| Crystal | Symmetry | Functional | Result |
|---|---|---|---|
| Ti2VAu | P42/mmc | r2SCAN meta-GGA | V-projected spin moment magnitude from a calculation with spin-orbit coupling 1.63 Bohr magnetons |
| Hf3MnRu2 | P4/mmm | r2SCAN meta-GGA | Mn-projected spin moment magnitude from a calculation with spin-orbit coupling 2.75 Bohr magnetons |
| EuCuSn2 | Cmcm | r2SCAN meta-GGA | Eu-projected spin moment magnitude from a calculation with spin-orbit coupling 6.83 Bohr magnetons |
| Li2CeThTe4 | P2/m | r2SCAN+rVV10 | Ce-projected spin moment magnitude from a calculation with spin-orbit coupling 1.11 Bohr magnetons |
| Cs2NaPuF6 | Fm-3m | r2SCAN+U | Pu-projected spin moment magnitude from a calculation with spin-orbit coupling 4.21 Bohr magnetons; total ms (with SOC) 4.86 μB per formula unit |
| Fe2CoIr3 | Cmmm | r2SCAN meta-GGA | Fe-projected spin moment magnitude from a calculation with spin-orbit coupling 3.31 Bohr magnetons; Co-projected spin moment magnitude from a calculation with spin-orbit coupling 2.20 Bohr magnetons |
| CuHgPuO5 | C2/c | r2SCAN+U | Cu-projected spin moment magnitude from a calculation with spin-orbit coupling 0.67 Bohr magnetons; Pu-projected spin moment magnitude from a calculation with spin-orbit coupling 1.67 Bohr magnetons; total ms (with SOC) 0.91 μB per formula unit |
| Na3NpF8 | I4/mmm | r2SCAN+U | Np-projected spin moment magnitude from a calculation with spin-orbit coupling 1.68 Bohr magnetons; total ms (with SOC) 1.89 μB per formula unit |
| NaPuGe2Br8 | P2/m | r2SCAN+rVV10 | Pu-projected spin moment magnitude from a calculation with spin-orbit coupling 4.62 Bohr magnetons; total ms (with SOC) 4.85 μB per formula unit |
| Sc5HfIn6 | Immm | r2SCAN meta-GGA | Sc-projected spin moment magnitude from a calculation with spin-orbit coupling 0.42 Bohr magnetons; Hf-projected spin moment magnitude from a calculation with spin-orbit coupling 0.53 Bohr magnetons |
| NiPt9Cu2 | P4/mmm | r2SCAN meta-GGA | Ni-projected spin moment magnitude from a calculation with spin-orbit coupling 1.01 Bohr magnetons |
| WMo2Fe | Cmm2 | r2SCAN meta-GGA | Fe-projected spin moment magnitude from a calculation with spin-orbit coupling 2.69 Bohr magnetons |
| Tl3CaCu2F9 | P-3m1 | r2SCAN meta-GGA | Cu-projected spin moment magnitude from a calculation with spin-orbit coupling 0.77 Bohr magnetons; total ms (with SOC) 1.99 μB per formula unit |
| CrPdPt6 | P4/mmm | r2SCAN meta-GGA | Cr-projected spin moment magnitude from a calculation with spin-orbit coupling 3.02 Bohr magnetons |
| RbBa2OsO5 | Immm | r2SCAN meta-GGA | Os-projected spin moment magnitude from a calculation with spin-orbit coupling 1.20 Bohr magnetons |
| BaUCuAs3 | Cmcm | r2SCAN+rVV10 | U-projected spin moment magnitude from a calculation with spin-orbit coupling 0.31 Bohr magnetons |
| Hf6FeGe2 | P-62m | r2SCAN meta-GGA | Fe-projected spin moment magnitude from a calculation with spin-orbit coupling 1.91 Bohr magnetons; total ms (with SOC) 2.51 μB per formula unit |
| Ba2AmZrO6 | P4/mmm | r2SCAN meta-GGA | Am-projected spin moment magnitude from a calculation with spin-orbit coupling 4.29 Bohr magnetons |
| MnTaO4 | P-1 | r2SCAN+U | Mn-projected spin moment magnitude from a calculation with spin-orbit coupling 3.33 Bohr magnetons |
| LiSc3Pa3S8 | R-3m | r2SCAN meta-GGA | Pa-projected spin moment magnitude from a calculation with spin-orbit coupling 0.91 Bohr magnetons; total ms (with SOC) 3.91 μB per formula unit |
| Fr2LiEuAt6 | Fm-3m | r2SCAN+rVV10 | Eu-projected spin moment magnitude from a calculation with spin-orbit coupling 6.63 Bohr magnetons; total ms (with SOC) 6.43 μB per formula unit |
| NaBeCrTe3 | Cmcm | r2SCAN+rVV10 | Cr-projected spin moment magnitude from a calculation with spin-orbit coupling 3.27 Bohr magnetons; total ms (with SOC) 3.06 μB per formula unit |
| Li6NpO6 | R-3m | r2SCAN meta-GGA | Np-projected spin moment magnitude from a calculation with spin-orbit coupling 0.95 Bohr magnetons |
| TlSn2MoF8 | P-1 | r2SCAN+U | Mo-projected spin moment magnitude from a calculation with spin-orbit coupling 1.76 Bohr magnetons; total ms (with SOC) 3.00 μB per formula unit |